First-principles data

## BiRhS (space group P2<sub>1</sub>3, #198), interstitial H atom
r²SCAN with HSE06 band edges results
transition level ε(+/0) measured from the VBM: 0.93 eV
donor ionization energy (+/0): 0.01 eV

## Ba3P6O6N8 (space group P-3), F on O's site, in equilibrium with the phases into which the crystal would decompose
r²SCAN with HSE06 band edges results
remark: further charges may be stable
energy of formation for net charge 0 with the electron chemical potential at the VBM: 2.56 eV
energy of formation for net charge -1 with the electron chemical potential at the VBM: 5.06 eV

## BaSiB<sub>2</sub>Se<sub>6</sub> (space group P1, #1)
r²SCAN results
remark: without LO-TO splitting
highest optical phonon frequency at Γ: 625 cm-1

## Mg<sub>2</sub>GaAl<sub>3</sub>O<sub>8</sub> (space group R3m, #160)
GGA-PBEsol results
median of the energy distribution of optical transitions: 11.52 eV

## Ru2RhAl3 (space group Cmmm)
PET-OMat-S (machine-learned potential) results
lowest zone-center optical phonon frequency (negative if imaginary): 120.8 cm-1

## LaInAl (space group Immm)
r²SCAN results
ratio of absorption cross-section to particle volume for a small sphere suspended in water at wavelengths of 400 to 700 nm: 15 μm²/μm³
ratio of absorption cross-section to particle volume for a small sphere suspended in water at wavelengths of 700 to 1350 nm: 5.2 μm²/μm³

## V<sub>5</sub>Ru<sub>2</sub> (space group C2/m, #12)
r²SCAN results
ratio of absorption cross-section to particle volume for a small sphere suspended in water at wavelengths of 400 to 700 nm: 7.8 μm²/μm³
ratio of absorption cross-section to particle volume for a small sphere suspended in water at wavelengths of 700 to 1350 nm: 3.6 μm²/μm³

## Ra<sub>3</sub>P<sub>6</sub>O<sub>6</sub>N<sub>8</sub> (space group P-3, #147)
r²SCAN results
calculated minimum direct band gap with spin-orbit coupling: 5.04 eV